Computed values

- Hf1 Pd6 Ti1 Zn4 (space group #139): GGA-PBEsol formation energy -0.60 eV/atom
- Ba1 Cu1 Zn4 (space group #12): r²SCAN mean Bader charge (Ba) 1.21 e, mean Bader charge (Cu) -0.44 e, mean Bader charge (Zn) -0.19 e
- Co2 Pt1 Ti2 (space group #127): r²SCAN shear modulus 82.1 GPa, Young's modulus 215 GPa, Poisson ratio 0.31, density 10.1 g/cm³, hydrostatic bulk modulus 189 GPa, universal anisotropy index 0.06
- Al3 Ca1 Pd2 (space group #191), (11-20) surface, terminated by 2 Al over Al: r²SCAN work function 4.30 eV
- Ag3 Nb1 Se2 Te2 (space group #35): r2SCAN+rVV10 shifted to the HSE06 gap refractive index at 589 nm (along a) 3.31, refractive index at 589 nm (along b) 3.07, refractive index at 589 nm (along c) 3.10
- Hf1 Pd4 Zn2 Zr1 (space group #123): r²SCAN nearest neighbours (Hf–Pd) 2.75 Å, nearest neighbours (Pd–Zn) 2.75 Å, nearest neighbours (Zr–Pd) 2.77 Å
- Ba1 C1 N13 Si8 Y3 (space group #143): r2SCAN+U ΔSCF, scaled to measurement estimated energy of Ce³⁺'s lowest 4f-5d absorption 2.24 eV
- Ag5 Au2 Sn1 (space group #55): r²SCAN reflectance (450 nm) 73 %, reflectance (550 nm) 78 %, reflectance (633 nm) 78 %, reflectance (650 nm) 78 %
- C6H6Cl2N2Pt (space group #14): r2SCAN+rVV10 mean Bader charge (Pt) 0.76 e, mean Bader charge (C) 0.28 e, mean Bader charge (N) -1.22 e, mean Bader charge (H) 0.18 e, mean Bader charge (Cl) -0.55 e
- Lu3CmS6 (space group P21/m): r²SCAN electrons per atom (filled shells, Lu 5d) 1.8, electrons per atom (filled shells, Lu 4f) 14, band centre from the valence band top (filled shells, Lu 4f) -4.16 eV, electrons per atom (filled shells, Cm 6d) 1.8, electrons per atom (filled shells, Cm 5f) 7.1, band centre from the valence band top (filled shells, Cm 5f) -2.77 eV
- In2 Pd2 Sr1 (space group #62): r²SCAN nearest neighbours (Pd–In) 2.66 Å, nearest neighbours (Sr–Pd) 3.08 Å
- Cr2 Ni9 Sb1 (space group #123): r²SCAN formation energy -0.01 eV/atom
- B1 Mg1 O3 Rb1 (space group #198): r²SCAN powder d 0.23 pm/V, largest d with pump and harmonic polarised alike 0.31 pm/V, refractive index 1.571, Miller ratio 0.071 pm/V
- MoSi2N4 on Mo0.5W0.5S2: r2SCAN+rVV10 with HSE06 band edges (remark: this method failed a lab check: barrier for holes) hole barrier from the lower sheet into the upper -0.123 eV
- Ga1 O6 Sc3 (space group #164): HSE calculated band gap 4.04 eV
- HfZrGe2O8 (space group I-4m2), -3% biaxial strain in the (100) plane: r2SCAN+D3(BJ) calculated smallest direct gap 5.556 eV
- Bi2 F8 Ni1 (space group #12): r2SCAN+rVV10 (remark: not the ground state) magnetic moment 0.18 μB/atom
- Ca1 Ga1 Ir1 (space group #62): r²SCAN colour CIELAB (L*) 81, colour CIELAB (a*) -3, colour CIELAB (b*) 4, colour CIELAB (C*) 5
- F2 Hf1 O6 P2 (space group #164): r2SCAN+rVV10 cohesive energy with spin-orbit coupling 5.94 eV/atom
- Cs1 Lu7 Se11 (space group #64): rVV10 formation energy -1.76 eV/atom
- Ba3 Hf1 O9 Ti2 (space group #164): r²SCAN calculated least direct gap 2.72 eV, calculated band gap with spin-orbit coupling 2.57 eV
- Ba6 Pt1 Sr3 (space group #63): r²SCAN nearest neighbours (Sr–Pt) 3.03 Å, nearest neighbours (Ba–Pt) 3.09 Å, nearest neighbours (Ba–Sr) 4.31 Å
- ordered Cd0.5Zn0.5Se (space group #8), cadmium vacancy, site 2a at 0 0 0, in the growth that favours it most: r2SCAN+rVV10 with HSE06 band edges formation energy with Fermi level at valence band top (charge +2) 1.82 eV, formation energy with Fermi level at valence band top (charge 0) 2.32 eV, formation energy with Fermi level at valence band top (charge -1) 2.32 eV, formation energy with Fermi level at valence band top (charge -2) 3.24 eV
- Pd1 Sb2 Ti6 (space group #189): r²SCAN states at the Fermi level per eV per atom of its element (Ti 3d) 1.04, states at the Fermi level per eV per atom of its element (Pd 4d) 0.15, states at the Fermi level per eV per atom of its element (Sb 5s) 0.004, states at the Fermi level per eV per atom of its element (Sb 5p) 0.043